Simulation summary

| compound | space group | case | experimental value | method | remark | result |
|---|---|---|---|---|---|---|
| Y4Ir2Cu | #166 | - | - | r2SCAN | - | real permittivity ε′ at 633 nm -2.7; imaginary part of the relative permittivity at 633 nm 15 |
| BaCa4Co2N4 | P4/ncc | - | - | r2SCAN | - | effective hole mass parallel to the ab plane 22 m_e |
| Pt2AgIn | #123 | - | - | r2SCAN | - | hyperbolic window width 0.00 eV; avg. Im ε_inter for λ from 800 to 2500 nm 47 |
| Fd-3m MgCu2(100) on top of P2_1/c ZnAs2(100) | - | - | - | r2SCAN+rVV10 | this method failed a lab check: work of separation | ideal work of separation (W_sep) 1.29 J/m² |
| VCrAl | #156 | - | - | r2SCAN + spin-orbit coupling | - | orbital magnetic moment of vanadium with spins along c -0.016 Bohr magnetons; μ_orb of V (spins ∥ a) -0.016 Bohr magnetons |
| Cd4HgZnTe6 | R3 | neutral Te interstitial, 24-atom cell, from the pure elements | - | HSE06 | - | defect formation enthalpy ΔH_f 1.7 eV |
| MnCo2FeN | #123 | - | - | PBEsol | - | bulk modulus B 240 GPa |
| Zr5CuAl2 | #55 | - | - | r2SCAN | - | average Bader volume of Zr 18.6 Å³; average Bader volume of Cu 19.8 Å³; average Bader volume of Al 23.2 Å³ |
| Rb2ZrSi3O9 | #176 | - | - | HSE06 | - | calculated direct band gap 6.90 eV; calculated band-gap energy (incl. SOC) 6.66 eV |
| MgZrN2 | #141 | interstitial N | - | r2SCAN with HSE06 band edges | further charges may be stable | no. of unpaired electrons for defect charge +3 0.00; no. of unpaired electrons for defect charge +2 1; no. of unpaired electrons for defect charge 0 1; no. of unpaired electrons for defect charge -1 0.00 |
| CaLiSn | I4/mmm | - | - | HSE06 | - | minimum optical phonon frequency ω_min at the Γ point (imaginary modes negative) 67.45 1/cm |
| amorphous Zr95Ti5 oxide | - | - | - | r2SCAN+rVV10 | a learned potential made the glass | high-frequency dielectric constant ε_∞ 4.98; static dielectric constant 27.6 |
| HfTi3CN3 | #221 | - | - | r2SCAN | - | Hf 5d projected DOS at the Fermi level (states/eV per Hf atom) 0.30; Ti 3d projected DOS at the Fermi level (states/eV per Ti atom) 0.69; C 2p projected DOS at the Fermi level (states/eV per C atom) 0.14; N 2p projected DOS at the Fermi level (states/eV per N atom) 0.098 |
| LaBiO2I2 | #99 | - | - | TASK | - | hole effective mass (harmonic mean over directions) 0.773 m_e |
| YbPS3 | #14 | - | - | r2SCAN | - | average Bader volume of Yb 16.5 Å³; average Bader volume of P 10.8 Å³; average Bader volume of S 26.8 Å³ |
| CaSnF6 | #148 | - | - | r2SCAN | - | strongest infrared line wavenumber 559 1/cm; highest infrared intensity among the vibrational modes 767 km/mol; infrared intensity sum 1951 km/mol; ω_LO,max 637 1/cm |
| Ta2RuPtSn2 | #122 | - | - | r2SCAN | - | magnitude of C_Q(Ru) 11.6 MHz; highest ν_NQR(Ru) 3.48 MHz; principal component of the electric field gradient at the tin site -6.21 ×10²¹ V/m²; (V_xx − V_yy)/V_zz at the Sn site 0.80 |
| Ca4Ir4Si3Ge | #146 | - | - | MACE-MPA-0 (machine-learned potential) | - | average volume per atom 22 A^3/atom |
| BaSi7P10 | #1 | - | - | HSE06 + spin-orbit coupling | - | undoped conductivity σ divided by scattering time τ at 900 K 0.0021 ×10¹⁸ per Ω m s |
| Cs2MgPbSe4 | #121 | lattice parameters set to Cs2MgPbTe4 values | - | LDA+SOC | - | minimum optical phonon frequency ω_min at the Γ point (imaginary modes negative) 25.75 1/cm |
| U4Os7Be6 | #229 | - | - | r2SCAN | - | modulus of rigidity (G) 76 GPa; Young's modulus 203 GPa |
| Cu2WSe4 | #111 | - | - | HSE06 + spin-orbit coupling | - | thermoelectric power of the undoped crystal at 900 K with density-of-states scattering -139 μV K⁻¹ |
| TiVGa2 | P4/mmm | - | - | r2SCAN | - | reflectance at 450 nm 48 %; reflectance at 550 nm 48 %; reflectance at 633 nm 49 %; reflectance at 650 nm 49 % |
| KTlHgSnTe4 | #23 | at 300 kelvin | - | r2SCAN+rVV10 | - | intragranular κ_lat along the a axis (grain size 100 nm) 0.41 W/m-K; b-axis κ_ph within one 100 nm crystallite 0.27 W/m-K; intragranular κ_lat along the c axis (grain size 100 nm) 0.25 W/m-K |
| I4_1/a SrMoO4(001)/I4/mcm AgAuF4(100) heterostructure | - | - | - | r2SCAN+rVV10 with HSE06 band edges | - | band offset VBM(film) − VBM(substrate) -0.48 eV; band offset CBM(film) − CBM(substrate) 2.40 eV |
| Sr2DyMoO6 | #14 | - | - | r2SCAN+rVV10 | - | ρ_calc 6.40 g/cm^3; energy above the convex hull of competing phases 6 meV per atom |
| K2NiSnO4 | #5 | - | - | r2SCAN+U | - | m_e* 0.42 m_e |
| La2ScAg3Sn4 | #115 | - | - | r2SCAN | - | Fermi-level DOS including spin-orbit effects 0.23 per eV per atom |
| Mo4C3 | #65 | - | - | r2SCAN | - | density of electronic states g(E) within roughly 0.2 eV on either side of the Fermi level 0.405 states/eV per atom |
| scheelite CaWO4 | - | - | electronic permittivity 3.75 (scheelite, along c) | B3LYP | - | electronic dielectric constant 3.36 |
| ZrNbI6 | P-31m | - | - | rev-vdW-DF2 | doubtful: the cells may be in different spin or electronic states, so their differences needn't come from the stated change | average volume per atom 36 A^3/atom |
| Ti4GeSi3 | #11 | - | - | r2SCAN | - | first moment of the normalized phonon density of states 274 1/cm; Debye characteristic temperature from the first moment of the phonon spectrum 526 K; widest phononic band gap 16 1/cm; energy of zero-point lattice vibrations 51.0 meV per atom; specific heat at constant volume at 298 K 0.491 J g⁻¹ K⁻¹ |